First-principles data

* LiClF<sub>6</sub> in R-3, rhombohedral: DFT (PBEsol) (remark: doubtful) hole mass (harmonic mean over directions) 2.415 m_e
* KCaBiI<sub>6</sub> in P312, trigonal: r2SCAN meta-GGA hole mass (harmonic mean over directions) 2.257 m_e
* Mg<sub>4</sub>Zr<sub>3</sub>TiO<sub>12</sub> in P4/mmm, tetragonal, 2 GPa: r2SCAN meta-GGA hole mass (harmonic mean over directions) 1.631 m_e
* calcium indium sulfide in Cccm, orthorhombic: DFT (PBEsol) hole mass (harmonic mean over directions) 0.674 m_e, shear modulus (Hill average) 20.91 GPa, Young's modulus (Hill average) 53.62 GPa, Poisson's ratio (Hill average) 0.282, longitudinal speed of sound in a polycrystal 4.142 km/s
* C<sub>3</sub>H<sub>3</sub>N<sub>7</sub>S<sub>3</sub> in P-1, triclinic, 4.5 GPa: r2SCAN+rVV10 hole mass (harmonic mean over directions) 1.747 m_e
* Cd3Hg2Zn3S8 in P3m1, -1.5% uniaxial strain along [0001]: DFT (PBEsol) hole mass (harmonic mean over directions) 0.265 m_e, energy relative to the unstrained cell 1.442 meV/atom, uniaxial stress, positive in tension -1.273 GPa
* C28H12F4N4O2S2 in P-1, at 1 GPa: rVV10 (remark: doubtful: the gap is so narrow that the bands may be inverted) hole mass (harmonic mean over directions) 1.082 m_e
* CdHg<sub>3</sub>H<sub>4</sub>Br<sub>4</sub> in P1, triclinic: DFT (PBEsol) (remark: doubtful) hole mass (harmonic mean over directions) 4.480 m_e